Calculated properties

hexagonal CuRhO2 (No. 194) by r2SCAN => unit cell volume (8 atoms) 93.52 Å³, volume per atom 11.69 Å³
Ba2MgBi2 (Cmc21) by r²SCAN+D3(BJ) => unit cell volume (20 atoms) 795.0 Å³
monoclinic ZrSnSe4 (No. 10) by r2SCAN => unit cell volume 165.7 Å³, number of atoms in the cell 6
CoNiCu (P4mm) by HSE06 => unit cell volume 71.05 Å³, number of formula units Z 2, volume per atom 11.84 Å³
monoclinic Ba4PtTeI2 (No. 10) by MACE-MPA-0 (machine-learned potential) => unit cell volume 344.6 Å³, number of formula units Z 1
triclinic Cu4AlGa3Se2Te6 (No. 1) by MACE-MPA-0 (machine-learned potential) => unit cell volume 430.7 Å³, number of atoms in the cell 16, volume per atom 26.92 Å³
tetragonal bismuth orthophosphate (No. 88) by r2SCAN => unit cell volume (Z = 4) 282.0 Å³
orthorhombic V2Pt3 (No. 71) by r2SCAN => unit cell volume 143.3 Å³, number of atoms in the cell 10